Simulation summary

Formula & Symmetry & Method & Remark & Result \\
\hline
Sr$_4$CuTi$_3$O$_{12}$ & No. 229 & r2SCAN meta-GGA & - & net moment 1.44 μB/formula unit \\
MgCu2O4 & R3m & DFT (PBE) & other calculations of this phase find no net moment & magnetic moment 0.90 μB per formula unit \\
LuMn6GaGe5 & P-6m2 & r2SCAN meta-GGA & - & net moment per formula unit 0.00 μB \\
CrN & I4/mmm & HSE06 hybrid DFT & - & net moment 0.00 μB per formula unit \\